DFT results

Mg4TeSe3 (No. 160) by r2SCAN+rVV10 -> % change in a per 1% change in cell volume 0.34, percent expansion of the c axis for 1% volume expansion 0.32